{"formula": "Ga3MgSr2", "sg": "Fmmm", "xc": "r²SCAN", "real dielectric function ε_1(633 nm)": -5.3, "Im(ε) at 633 nm": 19}
{"formula": "HfTi2Bi", "sg": "P4/mmm", "xc": "r²SCAN", "real dielectric function ε_1(633 nm)": 7.9, "Im(ε) at 633 nm": 26}
{"formula": "Pd4Sc3", "sg": "R-3", "xc": "r²SCAN", "real dielectric function ε_1(633 nm)": -0.90, "Im(ε) at 633 nm": 10}
{"formula": "Pd2As", "sg": "Amm2", "xc": "r²SCAN", "real dielectric function ε_1(633 nm)": -6.0, "Im(ε) at 633 nm": 18}
{"formula": "Zn3Ag2", "sg": "C2/m", "xc": "r²SCAN", "real dielectric function ε_1(633 nm)": -14, "Im(ε) at 633 nm": 17}
{"formula": "Ga5RuCa", "sg": "P4/mmm", "xc": "r²SCAN", "real dielectric function ε_1(633 nm)": -3.7, "Im(ε) at 633 nm": 26}
{"formula": "AlZnEr", "sg": "P63/mmc", "xc": "r²SCAN", "real dielectric function ε_1(633 nm)": -4.7, "Im(ε) at 633 nm": 12}
{"formula": "TiZrAsP", "sg": "P63mc", "xc": "r²SCAN", "real dielectric function ε_1(633 nm)": 1.9, "Im(ε) at 633 nm": 20}
{"formula": "InZr4", "sg": "Imma", "xc": "r²SCAN", "real dielectric function ε_1(633 nm)": -1.6, "Im(ε) at 633 nm": 24}
{"formula": "Ga4ZnBa2Ge3", "sg": "P-4m2", "xc": "r²SCAN", "real dielectric function ε_1(633 nm)": -2.4, "Im(ε) at 633 nm": 25}
{"formula": "Ga2CuLa", "sg": "Cmcm", "xc": "r²SCAN", "real dielectric function ε_1(633 nm)": 0.41, "Im(ε) at 633 nm": 29}
{"formula": "SnAl5Sr3Ba2", "sg": "P-6m2", "xc": "r²SCAN", "real dielectric function ε_1(633 nm)": 1.8, "Im(ε) at 633 nm": 21}